Calculated properties

DFT (r2SCAN) predicts that Si₂Th [I4₁/amd, tetragonal] has a magnetization M of 0.00 μB/atom.
DFT (r2SCAN) predicts that Mo4FeB3 [I4/mcm] has a modulus of rigidity (G) of 162 GPa and a Young modulus of 411 GPa.
DFT (r2SCAN) gives silicon at the indium position next to carbon at the phosphorus position (SiIn–CP) in zincblende InP a binding energy of the complex for C(P)⁻ + Si(In)⁺ → (C(P)-Si(In))⁰ (energy cost of separating the pair) of 0.54 eV.
DFT (LDA) predicts that Ga₂GeSnSr₃ [Imm2, orthorhombic] has a density of states within about 0.2 eV of the Fermi energy of 0.311 states/eV per atom.
r2SCAN with HSE06 band edges predicts that a lithium vacancy defect (VLi) in Li₂O [Fm-3m, cubic] (at the allowed chemical potentials that minimize its formation energy) (remark: further charges may be stable) has a formation energy (charge 0, Fermi level at VBM) of 1.07 eV and a formation energy (charge -1, Fermi level at VBM) of 2.67 eV.
DFT (LDA) predicts that CrNi₅ [Cmmm, orthorhombic] has a density of states within about 0.2 eV of the Fermi energy of 1.567 states/eV per atom, a spin polarization near the Fermi level of 23.64 % and a max. atomic spin moment ms of 1.170 μB.
DFT (r2SCAN) gives H migration by the interstitial mechanism in Ga2O3 [C2/m] (β-phase, charge +1) a migration barrier along [0 1 0] of 0.34 eV, an upper limit on E_mig for (0 0 1) in-plane diffusion of 1.13 eV and an upper-bound estimate of the three-dimensional migration energy barrier of 1.29 eV.
DFT (r2SCAN) gives Au₂BaCa [P6₃/mmc, hexagonal] an unscreened plasma energy of the conduction electrons of 3.31 eV, a lowest bare plasma energy over all polarisations of 2.84 eV, a lowest volume plasmon energy Ep of 6.96 eV, a plasmonic FOM (−Re ε/Im ε) at 633 nm of 0.73, a total solar absorptance of an opaque surface of 44 % and a visible transmittance T_vis at a film thickness of 10 nm of 49 %.